| Formula | Space group | Theory | Result |
|---|---|---|---|
| Hf3Au2In3 | P-62m | r²SCAN | field gradient Vzz (Hf) 18.7 ×10²¹ V/m²; quadrupole coupling size (Hf) 1523 MHz; field gradient Vzz (In) -8.97 ×10²¹ V/m²; field gradient's asymmetry (In) 0.90 |
| Tl₂SeS₄ | C2/m | r2SCAN+rVV10 | field gradient Vzz (Tl) -7.63 ×10²¹ V/m²; field gradient's asymmetry (Tl) 0.12; field gradient Vzz (Se) -67.0 ×10²¹ V/m²; field gradient's asymmetry (Se) 0.03; field gradient Vzz (S) 20.2 ×10²¹ V/m²; field gradient's asymmetry (S) 0.83 |
| YCuGa | Pnma | r²SCAN | field gradient Vzz (Y) 2.73 ×10²¹ V/m²; field gradient's asymmetry (Y) 0.80; field gradient Vzz (Cu) 3.56 ×10²¹ V/m²; field gradient's asymmetry (Cu) 0.24; quadrupole coupling size (Cu) 18.9 MHz; highest NQR line (Cu) 9.55 MHz |
| Al(SO₄)(OH)·3H₂O | P-1 | r2SCAN+rVV10 | field gradient Vzz (Al) 0.74 ×10²¹ V/m²; field gradient's asymmetry (Al) 0.61; quadrupole coupling size (Al) 2.61 MHz; highest NQR line (Al) 0.738 MHz; field gradient Vzz (S) 2.12 ×10²¹ V/m²; field gradient's asymmetry (S) 0.85 |
| CaAg₃Te₃ | R-3 | r2SCAN+rVV10 | field gradient Vzz (Ag) 2.32 ×10²¹ V/m²; field gradient's asymmetry (Ag) 0.71; field gradient Vzz (Ca) 0.42 ×10²¹ V/m²; field gradient's asymmetry (Ca) 0.00; quadrupole coupling size (Ca) 0.413 MHz; highest NQR line (Ca) 0.089 MHz |
| tetradymite-type Sb₂Te₂Se | - | r2SCAN+rVV10 | field gradient Vzz (Te) -2.16 ×10²¹ V/m²; field gradient's asymmetry (Te) 0.00 |
| Ba₂USbSe₆ | P2₁/c | r2SCAN+rVV10 | field gradient Vzz (Ba) -4.04 ×10²¹ V/m²; field gradient's asymmetry (Ba) 0.38; quadrupole coupling size (Ba) 23.1 MHz; highest NQR line (Ba) 11.8 MHz; field gradient Vzz (Sb) 1.80 ×10²¹ V/m²; field gradient's asymmetry (Sb) 0.83 |
| Ba2GeS4 | P21/m | r2SCAN+rVV10 | field gradient Vzz (Ge) 1.57 ×10²¹ V/m²; field gradient's asymmetry (Ge) 0.73; quadrupole coupling size (Ge) 7.46 MHz; highest NQR line (Ge) 1.19 MHz |
| FeH₂Cl₂ | Cccm | r2SCAN+U+rVV10 | field gradient Vzz (Fe) 18.1 ×10²¹ V/m²; field gradient's asymmetry (Fe) 0.49; field gradient Vzz (H) 3.21 ×10²¹ V/m²; field gradient's asymmetry (H) 0.01; quadrupole coupling size (H) 0.222 MHz; highest NQR line (H) 0.167 MHz |
| C₁₂H₈CuI₂N₂O₄ | P2₁/c | r2SCAN+rVV10 | field gradient Vzz (N) -5.95 ×10²¹ V/m²; field gradient's asymmetry (N) 0.19; quadrupole coupling size (N) 2.94 MHz; highest NQR line (N) 2.35 MHz; field gradient Vzz (Cu) -4.58 ×10²¹ V/m²; field gradient's asymmetry (Cu) 0.38 |
| C13H17NOS | P-1 | r2SCAN+rVV10 | field gradient Vzz (O) -18.8 ×10²¹ V/m²; field gradient's asymmetry (O) 0.89; quadrupole coupling size (O) 11.7 MHz; highest NQR line (O) 3.14 MHz; field gradient Vzz (N) -6.56 ×10²¹ V/m²; field gradient's asymmetry (N) 0.12 |
| Pd4InAl3 | R3 | r²SCAN | field gradient Vzz (In) -7.50 ×10²¹ V/m²; field gradient's asymmetry (In) 0.00; quadrupole coupling size (In) 140 MHz; highest NQR line (In) 23.3 MHz; field gradient Vzz (Al) -1.99 ×10²¹ V/m²; field gradient's asymmetry (Al) 0.26 |